Calculations on Rb2CrF5 (No. 63) with r2SCAN yield a volume of the unit cell (Z = 4) of 595.2 Å³. With r2SCAN, we obtain for Cs2KAl3F12 (No. 166) a volume of the unit cell (hexagonal axes, Z = 3) of 812.2 Å³ and a volume per atom of 15.04 Å³. Calculations on CsKLi2Te2 (No. 164) with PBEsol yield a volume of the unit cell of 192.7 Å³, a number of atoms in the cell of 6 and a volume per atom of 32.12 Å³. Calculations on Mg2SnGeO6 (No. 12) with PBEsol yield a volume of the unit cell of 201.2 Å³, a number of atoms in the cell of 20 and a volume per atom of 10.06 Å³. Calculations on CdZn2HgSe3Te (Cm) with PBEsol yield a volume of the unit cell of 427.0 Å³ and a number of atoms in the cell of 16. Calculations on Pt5AgP (P4/mmm) with r2SCAN yield a volume of the unit cell (7 atoms) of 109.1 Å³. Calculations on FeOF (P41212) with r2SCAN (remark: not the ground state) yield a volume of the unit cell (Z = 4) of 136.9 Å³. Calculations on CuPdAu7 (No. 162) with PBEsol yield a volume of the unit cell (18 atoms) of 290.6 Å³. With r2SCAN, we obtain for MgY2Pd3 (P4/mmm) a volume of the unit cell of 117.8 Å³ and a number of atoms in the cell of 6. With r2SCAN, we obtain for Ni5In2Sn (No. 65) a volume of the unit cell of 223.7 Å³ and a number of formula units Z of 2. With PET-OMAD-S (machine-learned potential), we obtain for Ga2Al2B3P7 (No. 119) a volume of the unit cell of 452.3 Å³ and a number of formula units Z of 2. With vdW-DF3-opt1, we obtain for ScAlN2 (P4/mmm) a volume of the unit cell (4 atoms) of 39.93 Å³ and a volume per atom of 9.982 Å³. With PBE+D3, we obtain for Cu2InAlSe4 (No. 82) a volume of the unit cell of 370.7 Å³ and a number of formula units Z of 2. Calculations on TiTaRe3 (No. 42) with PBEsol yield a volume of the unit cell of 304.0 Å³, a number of atoms in the cell of 20 and a volume per atom of 15.20 Å³. Calculations on CdHgSSe (R3m) with PET-OMat-S (machine-learned potential) yield a volume of the unit cell (hexagonal axes) of 341.2 Å³ and a number of formula units Z of 3. Calculations on PdGa2O3 (No. 11) with r2SCAN yield a volume of the unit cell (Z = 12) of 825.1 Å³.